Within r2SCAN, the Ti-Li pair (Ti_Hf–Li_i) in monoclinic hafnium dioxide [No. 14] is found to have a (2+/+) charge transition level above the VBM of -0.33 eV, a (+/0) charge transition level above the VBM of 2.94 eV and a (0/-) charge transition level above the VBM of 4.06 eV.

Interstitial Li (Li_i) in amorphous La18.18Hf18.18O63.64 (averaged over sites) was studied in r2SCAN (remark: the same calculation in HSE06 failed its lab check; a learned potential made the glass), where its (+/0) charge transition level above the VBM equals 3.67 eV.

A vacant In site (Va_In) in Ag2In2SeS3 [No. 5] was studied in r2SCAN+rVV10 with HSE06 band edges (remark: further charges may be stable), where its (2+/+) charge transition level above the VBM equals 0.05 eV and its (2+/+) charge transition level below the CBM equals 1.29 eV.

An Al-on-Cd antisite defect (Al_Cd) in CdAlSbTe [No. 160] was studied in r2SCAN+rVV10 with HSE06 band edges, where its (+/0) charge transition level above the VBM equals 1.76 eV and its (+/0) charge transition level below the CBM equals 0.01 eV.

Within r2SCAN with HSE06 band edges, N replacing S (N_S) in aktashite (Cu6Hg3As4S12) (Wyck. 9b, frac. coords. 0.11 0.34 0.72) is found to have a (0/-) charge transition level above the VBM of 0.04 eV and a (0/-) charge transition level below the CBM of 1.21 eV.

C replacing N (C_N) in Zn2GeSiN4 [No. 82] was studied in r2SCAN with HSE06 band edges, where its (0/-) charge transition level above the VBM equals 1.81 eV and its (0/-) charge transition level below the CBM equals 2.19 eV.

Interstitial H (H_i) in Sb2S6O21 [No. 2] was studied in HSE06, where its (+/-) charge transition level above the VBM equals 2.88 eV and its (+/-) charge transition level below the CBM equals 3.09 eV.

Within r2SCAN+rVV10 with HSE06 band edges, Si on Al's site in Al2TeSe2 [I41md] (remark: further charges may be stable) is found to have a (+/-) charge transition level above the VBM of 1.93 eV and a (+/-) charge transition level below the CBM of 1.36 eV.

Within r2SCAN with HSE06 band edges, a vacant O site (Va_O) in PZT 40/60 (Pb5Zr2Ti3O15) [No. 25] (site multiplicity 2, Wyckoff letter h, frac. coords 0.5 0.1 0.89) (remark: further charges may be stable) is found to have a (2+/0) charge transition level above the VBM of 2.76 eV and a (2+/0) charge transition level below the CBM of 0.60 eV.

F replacing S (F_S) in germanium(IV) sulfide (GeS2) [No. 122] was studied in DD-RSH-CAM, where its (+/0) charge transition level above the VBM equals 2.24 eV, its (+/0) charge transition level below the CBM equals 2.18 eV, its (0/-) charge transition level above the VBM equals 2.46 eV and its (0/-) charge transition level below the CBM equals 1.97 eV.

A Nd self-interstitial (Nd_i) in NdCuS2 [No. 14] was studied in HSE06 (remark: further charges may be stable; 4f levels left out), where its (3+/2+) charge transition level above the VBM equals 1.43 eV, its (3+/2+) charge transition level below the CBM equals 0.64 eV, its (2+/+) charge transition level above the VBM equals 1.66 eV, its (2+/+) charge transition level below the CBM equals 0.41 eV, its (+/0) charge transition level above the VBM equals 2.05 eV and its (+/0) charge transition level below the CBM equals 0.02 eV.

Eu replacing Na (Eu_Na) in Na4CdU3N8 [No. 166] (site 3a: 0 0 0) was studied in DD-RSH-CAM (remark: further charges may be stable), where its (2+/0) charge transition level above the VBM equals 1.94 eV and its (2+/0) charge transition level below the CBM equals 0.84 eV.

Within r2SCAN with HSE06 band edges, an In self-interstitial (In_i) in In6TeO12 [No. 148] (remark: further charges may be stable) is found to have a (3+/2+) charge transition level above the VBM of 2.75 eV, a (3+/2+) charge transition level below the CBM of 0.12 eV, a (2+/+) charge transition level above the VBM of 2.81 eV, a (2+/+) charge transition level below the CBM of 0.06 eV, a (+/0) charge transition level above the VBM of 2.86 eV and a (+/0) charge transition level below the CBM of 0.01 eV.

Within r2SCAN, the In-N pair (In_Sn–N_O) in tetragonal rutile stannic oxide is found to have a (3+/-) charge transition level above the VBM of 0.49 eV.

An O-on-Cl antisite defect (O_Cl) in tetragonal bismuthyl chloride was studied in r2SCAN+rVV10 with HSE06 band edges, where its (3+/2+) charge transition level above the VBM equals 0.21 eV, its (3+/2+) charge transition level below the CBM equals 3.37 eV, its (2+/+) charge transition level above the VBM equals 0.66 eV, its (2+/+) charge transition level below the CBM equals 2.92 eV, its (+/0) charge transition level above the VBM equals 0.79 eV and its (+/0) charge transition level below the CBM equals 2.79 eV.

A vacant O site (Va_O) in bismuth pyrotitanate (Bi2Ti2O7) [No. 12] (Wyckoff position 8j (0.23, 0.33, 0.74)) was studied in DD-RSH-CAM (remark: further charges may be stable), where its (2+/0) charge transition level above the VBM equals 3.66 eV, its (2+/0) charge transition level below the CBM equals 0.83 eV, its (0/-) charge transition level above the VBM equals 3.80 eV, its (0/-) charge transition level below the CBM equals 0.69 eV, its (-/2-) charge transition level above the VBM equals 4.38 eV and its (-/2-) charge transition level below the CBM equals 0.11 eV.

The Pt-Zn pair (Pt_Si–Zn_Si) in diamond cubic elemental silicon was studied in HSE06, where its (0/-) charge transition level above the VBM equals 0.94 eV and its (0/-) charge transition level below the CBM equals 0.21 eV.

Within HSE06, electrons trapped by the film itself in amorphous Ga40O60 (averaged over sites) (remark: this method failed its lab check; a learned potential made the glass; often metastable) is found to have a (0/2-) charge transition level above the VBM of 4.27 eV and a (0/2-) charge transition level below the CBM of -0.53 eV.

Li on Cd's site in CdAl4Sb4S [R3m] was studied in HSE06, where its (0/-) charge transition level above the VBM equals 0.05 eV and its (0/-) charge transition level below the CBM equals 1.29 eV.

Within HSE06, S replacing N (S_N) in aluminium nitride (AlN) [No. 225] is found to have a (+/0) charge transition level above the VBM of 5.31 eV, a (+/0) charge transition level below the CBM of 0.75 eV, a (0/-) charge transition level above the VBM of 5.77 eV and a (0/-) charge transition level below the CBM of 0.29 eV.

Ni replacing C (Ni_C) in zinc blende carborundum was studied in HSE06, where its (2+/+) charge transition level above the VBM equals 1.72 eV, its (2+/+) charge transition level below the CBM equals 0.51 eV, its (+/0) charge transition level above the VBM equals 2.02 eV and its (+/0) charge transition level below the CBM equals 0.21 eV.

Within DD-RSH-CAM, Sn replacing Bi (Sn_Bi) in CaBi6V4O20 [No. 2] (on the 2i (0.2, 0.71, 0.67) site) is found to have a (+/-) charge transition level above the VBM of 2.84 eV and a (+/-) charge transition level below the CBM of 2.11 eV.

A Ga-on-La antisite defect (Ga_La) in rhombohedral perovskite lanthanum gallium oxide was studied in HSE06, where its (2+/0) charge transition level above the VBM equals 1.00 eV, its (2+/0) charge transition level below the CBM equals 4.47 eV, its (0/2-) charge transition level above the VBM equals 3.37 eV and its (0/2-) charge transition level below the CBM equals 2.10 eV.

Within r2SCAN with HSE06 band edges, P replacing Si (P_Si) in Tb3CuSiSe7 [No. 173] (remark: 4f levels left out) is found to have a (+/0) charge transition level above the VBM of 1.63 eV, a (+/0) charge transition level below the CBM of 0.72 eV, a (0/-) charge transition level above the VBM of 1.70 eV and a (0/-) charge transition level below the CBM of 0.66 eV.